First-principles data

InGaO₃ (space group R3̄, #148), positive charge carriers (holes) by HSE06 + spin-orbit coupling -> thermoelectric power (TEP) at 600 K with doping of 1e+20 per cubic centimetre 450 μV K⁻¹, thermoelectric power (TEP) at 600 K with doping of 1e+21 per cubic centimetre 254 μV K⁻¹
CuBSeS (space group Cc, #9), free carriers (electrons) by HSE06 + spin-orbit coupling -> thermoelectric power (TEP) at 600 K with doping of 1e+18 per cubic centimetre -475 μV K⁻¹, thermoelectric power (TEP) at 600 K with doping of 1e+19 per cubic centimetre -281 μV K⁻¹, thermoelectric power (TEP) at 600 K with doping of 1e+20 per cubic centimetre -121 μV K⁻¹
Rb₃(B₁₂H₁₂)Cl (space group R3̄m, #166), free carriers (electrons) by r2SCAN + spin-orbit coupling -> thermoelectric power (TEP) at 600 K with doping of 1e+18 per cubic centimetre -482 μV K⁻¹, thermoelectric power (TEP) at 600 K with doping of 1e+19 per cubic centimetre -287 μV K⁻¹, thermoelectric power (TEP) at 600 K with doping of 1e+20 per cubic centimetre -117 μV K⁻¹
KPrTe₂ (space group R3̄m, #166), positive charge carriers (holes) by r2SCAN + spin-orbit coupling -> thermoelectric power (TEP) at 600 K with doping of 1e+18 per cubic centimetre 511 μV K⁻¹, thermoelectric power (TEP) at 600 K with doping of 1e+19 per cubic centimetre 317 μV K⁻¹, thermoelectric power (TEP) at 600 K with doping of 1e+20 per cubic centimetre 153 μV K⁻¹, thermoelectric power (TEP) at 600 K with doping of 1e+21 per cubic centimetre 57 μV K⁻¹
InSeS (space group P2₁/c, #14), free carriers (electrons) by HSE06 + spin-orbit coupling -> thermoelectric power (TEP) at 600 K with doping of 1e+18 per cubic centimetre -570 μV K⁻¹, thermoelectric power (TEP) at 600 K with doping of 1e+19 per cubic centimetre -373 μV K⁻¹, thermoelectric power (TEP) at 600 K with doping of 1e+20 per cubic centimetre -186 μV K⁻¹, thermoelectric power (TEP) at 600 K with doping of 1e+21 per cubic centimetre -48 μV K⁻¹
PdAu₂F₆ (space group P1̄, #2), free carriers (electrons) by r2SCAN + spin-orbit coupling (remark: The undoped crystal's own electrons and holes change the coefficient by 10 μV/K or more up to 10¹⁹ per cm³ at 600 K and up to 10²⁰ at 900 K, and the second set's often at heavier doping and lower temperature too. Those values hang on the gap, and on giving electrons and holes the same relaxation time. r2SCAN usually makes a gap too narrow. HSE06 gives these bands a gap of 1.90 eV) -> thermoelectric power (TEP) at 600 K with doping of 1e+18 per cubic centimetre -420 μV K⁻¹, thermoelectric power (TEP) at 600 K with doping of 1e+19 per cubic centimetre -465 μV K⁻¹, thermoelectric power (TEP) at 600 K with doping of 1e+20 per cubic centimetre -344 μV K⁻¹, thermoelectric power (TEP) at 600 K with doping of 1e+21 per cubic centimetre -153 μV K⁻¹
Cu₂HgSnSe₂S₂ (space group Fmm2, #42), free carriers (electrons) by HSE06 + spin-orbit coupling -> thermoelectric power (TEP) at 600 K with doping of 1e+18 per cubic centimetre -291 μV K⁻¹, thermoelectric power (TEP) at 600 K with doping of 1e+19 per cubic centimetre -129 μV K⁻¹, thermoelectric power (TEP) at 600 K with doping of 1e+20 per cubic centimetre -54 μV K⁻¹
Ba₂TiOF₆ (space group Cc, #9), free carriers (electrons) by r2SCAN + spin-orbit coupling (remark: The electrons are so heavy that they may hop rather than move in bands, which the calculation assumes) -> thermoelectric power (TEP) at 600 K with doping of 1e+18 per cubic centimetre -970 μV K⁻¹, thermoelectric power (TEP) at 600 K with doping of 1e+19 per cubic centimetre -772 μV K⁻¹, thermoelectric power (TEP) at 600 K with doping of 1e+20 per cubic centimetre -573 μV K⁻¹, thermoelectric power (TEP) at 600 K with doping of 1e+21 per cubic centimetre -378 μV K⁻¹
Ag2ZnSiS4 (space group Pmn21), electrons by HSE06 + spin-orbit coupling -> thermoelectric power (TEP) at 600 K with doping of 1e+18 per cubic centimetre -399 μV K⁻¹, thermoelectric power (TEP) at 600 K with doping of 1e+19 per cubic centimetre -209 μV K⁻¹, thermoelectric power (TEP) at 600 K with doping of 1e+20 per cubic centimetre -69 μV K⁻¹
Li₂PdO₂ (space group Immm, #71), free carriers (electrons) by HSE06 + spin-orbit coupling -> thermoelectric power (TEP) at 600 K with doping of 1e+18 per cubic centimetre -678 μV K⁻¹, thermoelectric power (TEP) at 600 K with doping of 1e+19 per cubic centimetre -480 μV K⁻¹, thermoelectric power (TEP) at 600 K with doping of 1e+20 per cubic centimetre -286 μV K⁻¹, thermoelectric power (TEP) at 600 K with doping of 1e+21 per cubic centimetre -119 μV K⁻¹
Cd3(BO3)2 (space group Pnnm), electrons by HSE06 + spin-orbit coupling -> thermoelectric power (TEP) at 600 K with doping of 1e+18 per cubic centimetre -461 μV K⁻¹, thermoelectric power (TEP) at 600 K with doping of 1e+19 per cubic centimetre -267 μV K⁻¹, thermoelectric power (TEP) at 600 K with doping of 1e+20 per cubic centimetre -101 μV K⁻¹
MgPt(BO₃)₂ (space group R3̄, #148), positive charge carriers (holes) by r2SCAN + spin-orbit coupling -> thermoelectric power (TEP) at 600 K with doping of 1e+18 per cubic centimetre 817 μV K⁻¹, thermoelectric power (TEP) at 600 K with doping of 1e+19 per cubic centimetre 619 μV K⁻¹, thermoelectric power (TEP) at 600 K with doping of 1e+20 per cubic centimetre 421 μV K⁻¹, thermoelectric power (TEP) at 600 K with doping of 1e+21 per cubic centimetre 223 μV K⁻¹